DFT results

[r2SCAN+rVV10] glassy Ta2O5-TiO2-SiO2-La2O3 (29.1 mol% Ta2O5, 27.8 mol% SiO2 and 3.3 mol% La2O3, balance TiO2) (remark: a learned potential made the glass; this method failed its lab check; its conductivities tend to be low): κ_AF at 300 K = 0.729 W/(m K), thermal diffusivity D at T = 300 K = 0.330 mm²/s
[r2SCAN+rVV10] glassy Al2O3-B2O3-SiO2 (31.9 mol% SiO2 and 19.3 mol% B2O3, balance Al2O3) (remark: a learned potential made the glass; this method failed its lab check; its conductivities tend to be low): κ_AF at 300 K = 1.03 W/(m K), thermal diffusivity D at T = 300 K = 0.488 mm²/s
[r2SCAN+rVV10] glassy Hf0.75Si0.25O1.56N0.3 (remark: a learned potential made the glass; this method failed its lab check; its conductivities tend to be low): κ_AF at 300 K = 0.717 W/(m K), thermal diffusivity D at T = 300 K = 0.304 mm²/s
[r2SCAN+rVV10] glassy Se53Sb47 (remark: a learned potential made the glass; this method failed its lab check; its conductivities tend to be low): κ_AF at 300 K = 0.176 W/(m K), thermal diffusivity D at T = 300 K = 0.135 mm²/s
[r2SCAN+rVV10] glassy SiO2-SrO-Al2O3 (33 mol% SrO and 3.1 mol% Al2O3, balance SiO2) (remark: a learned potential made the glass; this method failed its lab check; its conductivities tend to be low): κ_AF at 300 K = 0.657 W/(m K), thermal diffusivity D at T = 300 K = 0.355 mm²/s
[r2SCAN+rVV10] glassy Sc0.37Hf0.35Zr0.28O1.51N0.21 (remark: a learned potential made the glass; this method failed its lab check; its conductivities tend to be low): κ_AF at 300 K = 0.940 W/(m K), thermal diffusivity D at T = 300 K = 0.370 mm²/s
[r2SCAN+rVV10] amorphous Si88Zr12 oxide (remark: a learned potential made the glass; this method failed its lab check; its conductivities tend to be low): κ_AF at 300 K = 0.818 W/(m K), thermal diffusivity D at T = 300 K = 0.498 mm²/s
[r2SCAN+rVV10] glassy Si0.7Sr0.3O0.42N0.85 (remark: a learned potential made the glass; this method failed its lab check; its conductivities tend to be low): κ_AF at 300 K = 0.745 W/(m K), thermal diffusivity D at T = 300 K = 0.394 mm²/s